Y8CAs3S3 in R-3m by r²SCAN -> permittivity at 633 nm (ε1) 4.2, permittivity at 633 nm (ε2) 3.1
VMgAsO6 in P-31c by r2SCAN shifted to the HSE06 gap -> onset of direct absorption at 1 per μm 3.01 eV, calculated onset above band gap 0.20 eV, onset of direct absorption at 10 per μm 3.20 eV, direct absorption at 589 nm 0.00 per μm, efficiency of an ideal solar cell 0.5 μm thick by direct absorption 4.2 %